Simulation summary

Calculations on AuTaH₆ (space group R3̄m) with DFT-r2SCAN yield a cell volume V (hexagonal axes) of 167.3 Å³ and a number of formula units Z of 3.
Calculations on CClN (space group Imm2) with HSE06+D3 yield a cell volume V of 137.8 Å³, a number of atoms in the cell of 6 and a volume per atom of 22.96 Å³.
With vdW-DF3-opt2, we obtain for Cd₂Hg₂Se₃S (space group C2) a cell volume V of 456.4 Å³ and a number of formula units Z of 2.
Calculations on PdIrGe (space group P6₃/mmc) with DFT-PBEsol yield a cell volume V (Z = 2) of 85.82 Å³.
Calculations on LiGdHg6Cd4Te4Se8 (space group P1) with r²SCAN+rVV10 yield a cell volume V of 736.3 Å³, a number of formula units Z of 1 and a volume per atom of 30.68 Å³.
Calculations on Mg₂GaSi (space group Amm2) with DFT (LDA) yield a cell volume V of 147.8 Å³, a number of formula units Z of 2 and a volume per atom of 18.47 Å³.
With N12, we obtain for CaMg₂Ag₂ (space group I4/mmm) a cell volume V of 230.3 Å³, a number of atoms in the cell of 10 and a volume per atom of 23.03 Å³.
With DFT-r2SCAN, we obtain for La₂Ta₂C₃ (space group C2/m) a cell volume V (Z = 2) of 226.5 Å³.
Calculations on zinc tungstate (space group P2/c) with DFT-PBE yield a cell volume V (12 atoms) of 136.8 Å³.
Calculations on GaSb₃N₄ (space group P4̄3m) with DFT-r2SCAN yield a cell volume V (Z = 1) of 133.1 Å³ and a volume per atom of 16.64 Å³.
Calculations on IrCuIn₂ (space group Pmmm) with SOGGA yield a cell volume V (Z = 1) of 65.33 Å³.
Calculations on LaLuAl₂O₆ (space group R32) with revPBE yield a cell volume V (hexagonal axes) of 329.9 Å³ and a number of atoms in the cell of 30.
Calculations on W₃Au (space group Fm3̄m) with PET-OMat-S (machine-learned potential) yield a cell volume V of 265.2 Å³ and a number of atoms in the cell of 16.
With PET-OMAD-S (machine-learned potential), we obtain for In3Al2As4Sb (space group Cm) a cell volume V of 544.0 Å³, a number of atoms in the cell of 20 and a volume per atom of 27.20 Å³.
Calculations on W₃HfS₈ (space group P6̄m2) with vdW-DF-cx yield a cell volume V (12 atoms) of 222.3 Å³ and a volume per atom of 18.52 Å³.
With DFT-r2SCAN, we obtain for AgCdSeF (space group Pmma) a cell volume V (8 atoms) of 163.0 Å³ and a volume per atom of 20.37 Å³.
Calculations on CsMg₄PAs₂ (space group P4/mmm) with DFT-r2SCAN yield a cell volume V of 210.9 Å³, a number of atoms in the cell of 8 and a volume per atom of 26.36 Å³.
Calculations on Ir₂PdNiGe₄ (space group Pm) with DFT (LDA) yield a cell volume V of 118.4 Å³ and a number of formula units Z of 1.
With DFT-PBEsol, we obtain for In₃AlAs₄ (space group Cmmm) a cell volume V of 344.8 Å³ and a number of atoms in the cell of 16.
With SevenNet-l3i5 (machine-learned potential), we obtain for Cd₆SSe₅ (space group P2/m) a cell volume V of 279.5 Å³ and a number of atoms in the cell of 12.
With optB88-vdW, we obtain for D019 Ti₃Sn (space group P6₃/mmc) a cell volume V of 142.8 Å³ and a number of formula units Z of 2.
With DFT-r2SCAN, we obtain for TaNbN₂ (space group Pm) a cell volume V of 137.2 Å³ and a number of formula units Z of 3.
Calculations on EuIr₂P₂ (space group I4/mmm) with DFT-r2SCAN yield a cell volume V (10 atoms) of 180.2 Å³.
Calculations on CaZn2Bi2 (space group P-3m1) with DFT-r2SCAN yield a cell volume V (5 atoms) of 137.2 Å³.